r²SCAN predicts that ZrNi3 on F-terminated diamond (001) has an interfacial energy γ of -1.91 J m⁻².
r2SCAN+rVV10 gives the (10-1) surface of Rb2HgI2Cl2 (P21/m) a surface IP of 5.9 eV.
PBEsol gives CaLaRuCu (Amm2) a lowest zone-center optical phonon frequency (negative if imaginary) of 73.14 cm⁻¹.
r2SCAN+rVV10 predicts that Sn4SeS3 (Pm) has an effective mass of electrons of 0.27 m_e.
r²SCAN gives CsAu2F7 (C2/c) a Bader volume averaged over Cs sites of 35.9 Å3, a Bader volume averaged over Au sites of 18.4 Å3 and a Bader volume averaged over F sites of 15.9 Å3.
r2SCAN+rVV10 predicts that PaOIBr (R3m) has a saturation magnetization of 0.11 T and a spin polarization P at the Fermi energy of 100 %.
r²SCAN predicts that AgMgPdF6 (C2/c) has a Curie–Weiss θ of 6.5 K.
a dielectric-dependent hybrid+SOC predicts that the Ag0.5K0.5NbO3/Pb0.5Ca0.5ZrO3 heterojunction on a (001) Ag0.5K0.5NbO3 substrate (remark: this method failed a lab check: barrier for electrons) has a conduction-band offset (Pb0.5Ca0.5ZrO3 minus Ag0.5K0.5NbO3) of 2.289 eV.
r²SCAN predicts that La6Y5Sc (Immm) has an E_coh of 3.96 eV per atom and a calculated density of 5.31 g/cm^3.
r²SCAN gives LiBO2 (P21/c) an electron effective mass along a direction 4° from [001] of 0.43 m_e, an electron effective mass along b of 0.68 m_e and a conduction-band effective mass 4° off the bc-plane normal of 1.1 m_e.
r2SCAN+rVV10 gives Ba6GeO2 (C2/m) a magnetic moment per atom of 0.0 μB per atom.
r²SCAN predicts that Zn2Sn2AsP3 (C2) has a stiffness coefficient c46 of 0.0 GPa.
r2SCAN+rVV10 with HSE06 band edges predicts that tetragonal SmSF (001)/orthorhombic ScAlN2 (010) [wurtzite (10-10)] (remark: 4f levels left out) has a valence-band offset (SmSF minus ScAlN2) of -0.496 eV and a conduction-band offset (SmSF minus ScAlN2) of -2.67 eV.
r²SCAN gives RhPd6Pt5 (Immm) a magnitude of the Rh spin magnetic moment with spin-orbit coupling of 1.03 μ_B, a magnitude of the Pd spin magnetic moment with spin-orbit coupling of 0.27 μ_B, a magnitude of the Pt spin magnetic moment with spin-orbit coupling of 0.25 μ_B and a total spin moment (SOC included) of 3.77 μB per formula unit.
r²SCAN predicts that Fe8Al (R-3) has a calculated density of 7.36 g/cm^3, an E_hull (compound itself excluded from the hull) of 1 meV/atom, an E_coh of 4.64 eV per atom and a total DOS at the Fermi energy of 0.50 per eV per atom.
r2SCAN with HSE06 band edges predicts that Ga vacancy in zinc-blende GaN (F-43m) has a ZPL (e⁻ capture at q = 0) of 1.53 eV, a lattice relaxation energy for electron capture by the 0 charge state of 0.48 eV, an average phonon energy for electron capture in charge state 0 of 44 meV, a lower bound on the HR factor for electron capture at charge 0 of 10.9, a classical nonradiative multiphonon (NMP) barrier for electron capture in charge state 0 of 0.57 eV and a free-to-bound emission peak (radiative electron capture, initial q = 0) of 1.05 eV.